DFT results

Crystal; Symmetry; Theory; Magnetization μ_0M (r2SCAN) [T]
Mn7Co5Po2; #38; r2SCAN; 0.00